Simulation summary

compound, symmetry, functional, volume of the unit cell [Å³], number of formula units Z, volume per atom [Å³]
LiAlCl4, P-42c, PET-OMat-S (machine-learned potential), 342.8, 2, 28.57
Pt₃BaGe₂, No. 191, r²SCAN, 118.4, 1, 19.73